AsFe₂LaSb (Cmcm) | GGA-PBEsol | cell volume: 373.2 Å³ | number of atoms in the cell: 20
Hf₂O₅Sr₂Te (I422) | r2SCAN meta-GGA | cell volume: 333.6 Å³ | number of formula units Z: 2
Al₆InSb₇ (R3m) | PET-OMat-S (machine-learned potential) | cell volume (hexagonal axes): 1305 Å³ | number of formula units Z: 3 | volume per atom: 31.06 Å³
Ga₂Ge₂Te₅ (P3̄m1) | rev-vdW-DF2 | cell volume: 243.5 Å³ | number of formula units Z: 1 | volume per atom: 27.06 Å³
MnNb₆Ru₅ (Immm) | r2SCAN meta-GGA | cell volume: 375.4 Å³ | number of atoms in the cell: 24 | volume per atom: 15.64 Å³
Ir₃LiTi₂ (P3̄m1) | r2SCAN meta-GGA | cell volume: 83.58 Å³ | number of formula units Z: 1
inverse Heusler CoFe₂Ge | DFT-LDA | cell volume: 174.0 Å³ | number of atoms in the cell: 16
InScTe₂ (R3̄m) | r2SCAN meta-GGA | cell volume (hexagonal axes, Z = 3): 370.0 Å³